L10 CoNi (P4/mmm)
functional: PET-OMat-S (machine-learned potential)
unit cell volume: 21.65 Å³
number of atoms in the cell: 2

MnZr6I12 (R-3)
functional: r²SCAN+rVV10
unit cell volume (hexagonal axes): 1920 Å³
number of formula units Z: 3
volume per atom: 33.69 Å³

Zn(NH3)2Cl (C2/c)
functional: r²SCAN+rVV10
cell volume (Z = 4): 468.0 Å³

MoAg (Pmma)
functional: vdW-DF
volume of the unit cell (4 atoms): 69.58 Å³

Ti2Pt2SnSi (P-4m2)
functional: PBEsol
volume of the conventional unit cell: 107.9 Å³
number of formula units Z: 1

SrCu2O2 (I41/amd)
functional: r2SCAN
cell volume (Z = 4): 293.2 Å³

SrLaNi2 (Amm2)
functional: r2SCAN
unit cell volume: 201.1 Å³
number of atoms in the cell: 8
volume per atom: 25.14 Å³

rock-salt InN (Fm-3m)
functional: r²SCAN-L
unit cell volume (8 atoms): 102.4 Å³